First-principles data

Within LDA, In3GaTeSeS2 (Pm) is found to have a unit cell volume (8 atoms) of 191.4 Å³ and a volume per atom of 23.93 Å³.

Within PET-OMat-S (machine-learned potential), Y6P3As2Bi (C2/m) is found to have a unit cell volume of 595.5 Å³ and a number of formula units Z of 2.

wurtzite zinc telluride (P63mc, hexagonal) was studied in bond-order (force field), where its volume of the conventional unit cell (Z = 2) equals 109.6 Å³.

ScPd2Zn (P4/mmm, tetragonal) was studied in PBEsol, where its unit cell volume equals 61.50 Å³ and its number of atoms in the cell equals 4.

In2BNP2 (Cm, monoclinic) was studied in HISS, where its cell volume V (Z = 2) equals 200.0 Å³.

MgFe2O3 (C2/m, monoclinic) was studied in r2SCAN+rVV10 (remark: not the ground state), where its unit-cell volume equals 115.1 Å³ and its number of formula units Z equals 2.

Within HSE06, β-Cu2HgI4 (I-42m) is found to have a unit cell volume of 481.0 Å³ and a number of formula units Z of 2.

Within PBEsol, Ga (Cmce) is found to have a volume of the conventional unit cell (8 atoms) of 152.7 Å³ and a volume per atom of 19.09 Å³.

Within r2SCAN, Heusler Co2MnSi (Fm-3m, cubic) is found to have a cell volume V of 174.1 Å³ and a number of formula units Z of 4.

Within r2SCAN, CsLaS2O8 (P-3m1, trigonal) is found to have a unit cell volume of 239.6 Å³ and a number of atoms in the cell of 12.

Within optB88-vdW, LaIn2ScO6 (R3, rhombohedral) is found to have a unit cell volume (hexagonal axes) of 414.1 Å³, a number of atoms in the cell of 30 and a volume per atom of 13.80 Å³.

Within r2SCAN, Mg2CdZn2Se5 (Imm2, orthorhombic) is found to have a unit cell volume of 506.2 Å³ and a number of formula units Z of 2.

Within r2SCAN+rVV10, MnPS4 (P-1, triclinic) is found to have a unit cell volume (12 atoms) of 251.9 Å³.

Within PET-OMat-S (machine-learned potential), NiCu3 (Cmmm, orthorhombic) is found to have a unit cell volume of 92.18 Å³ and a number of atoms in the cell of 8.

GeSi5C5Sn (R3, rhombohedral) was studied in PBE, where its unit cell volume (hexagonal axes) equals 463.6 Å³ and its number of atoms in the cell equals 36.

V5Mo3 (Pmm2, orthorhombic) was studied in r2SCAN, where its unit cell volume equals 112.5 Å³, its number of formula units Z equals 1 and its volume per atom equals 14.06 Å³.